Simulation summary

Li2Ca (Fd-3m) by r2SCAN meta-GGA -> permittivity at 633 nm (ε1) -9.4, permittivity at 633 nm (ε2) 1.9
HgSbAs (P3m1) by r2SCAN+rVV10 -> permittivity at 633 nm (ε1) 6.7, permittivity at 633 nm (ε2) 43
LaAu2AlGe (P4/nmm) by r2SCAN meta-GGA -> permittivity at 633 nm (ε1) 1.4, permittivity at 633 nm (ε2) 15
MgIn2Ga4 (Cmmm) by r2SCAN meta-GGA -> permittivity at 633 nm (ε1) -44, permittivity at 633 nm (ε2) 25
BaLaPdSe3 (Cmcm) by r2SCAN+rVV10 -> permittivity at 633 nm (ε1) 6.2, permittivity at 633 nm (ε2) 2.2
YNi3Zn2 (Cmmm) by r2SCAN meta-GGA -> permittivity at 633 nm (ε1) -6.9, permittivity at 633 nm (ε2) 18
ScHfZr2 (R3m) by r2SCAN meta-GGA -> permittivity at 633 nm (ε1) -3.2, permittivity at 633 nm (ε2) 20
ScNiAl3 (P21/m) by r2SCAN meta-GGA -> permittivity at 633 nm (ε1) -1.3, permittivity at 633 nm (ε2) 21
Ca2Mg2Pd15 (R-3m) by r2SCAN meta-GGA -> permittivity at 633 nm (ε1) -7.9, permittivity at 633 nm (ε2) 16
Sr5Cu2Zn5 (C2/m) by r2SCAN meta-GGA -> permittivity at 633 nm (ε1) -10, permittivity at 633 nm (ε2) 8.2
Pr2MoC2 (P42/mnm) by r2SCAN meta-GGA -> permittivity at 633 nm (ε1) 3.3, permittivity at 633 nm (ε2) 15
CuAu4Si (P4/mmm) by r2SCAN meta-GGA -> permittivity at 633 nm (ε1) -16, permittivity at 633 nm (ε2) 8.5
Ca2FeRuB2 (P-4m2) by r2SCAN+rVV10 -> permittivity at 633 nm (ε1) -2.6, permittivity at 633 nm (ε2) 11
tetragonal Fe2B (I4/mcm) by r2SCAN meta-GGA -> permittivity at 633 nm (ε2) 22
TaP (P-6m2) by r2SCAN meta-GGA -> permittivity at 633 nm (ε1) 13, permittivity at 633 nm (ε2) 22
Y2RhSi (Amm2) by r2SCAN meta-GGA -> permittivity at 633 nm (ε1) -4.9, permittivity at 633 nm (ε2) 18
Sr3Ca4Au4 (Immm) by r2SCAN meta-GGA -> permittivity at 633 nm (ε1) -12, permittivity at 633 nm (ε2) 10
TiCuZn2 (F-43m) by r2SCAN meta-GGA -> permittivity at 633 nm (ε1) 1.7, permittivity at 633 nm (ε2) 13
Y3PdIn2Al3 (P-62m) by r2SCAN meta-GGA -> permittivity at 633 nm (ε1) 3.3, permittivity at 633 nm (ε2) 19
TiCu2Zn3 (P63/mmc) by r2SCAN meta-GGA -> permittivity at 633 nm (ε1) -2.7, permittivity at 633 nm (ε2) 14
YScSn2 (Pmc21) by r2SCAN meta-GGA -> permittivity at 633 nm (ε1) 7.1, permittivity at 633 nm (ε2) 18
YPdCuSn2 (I-4m2) by r2SCAN meta-GGA -> permittivity at 633 nm (ε1) -2.0, permittivity at 633 nm (ε2) 13
Sc2HfPt3Ge3 (Amm2) by r2SCAN meta-GGA -> permittivity at 633 nm (ε1) 6.9, permittivity at 633 nm (ε2) 16
NiCuZn (C2/c) by r2SCAN meta-GGA -> permittivity at 633 nm (ε1) -7.4, permittivity at 633 nm (ε2) 17